* In4As3Sb (No. 38): r2SCAN cell volume V 480.6 Å³, number of formula units Z 2
* Ca2IrO4 (P-62m): r2SCAN cell volume V (Z = 3) 252.0 Å³
* SnSb2O6 (No. 15): mBEEF cell volume V (Z = 4) 465.1 Å³, volume per atom 12.92 Å³
* Heusler AlHfNi2 (No. 225): rev-vdW-DF2 cell volume V (Z = 4) 222.2 Å³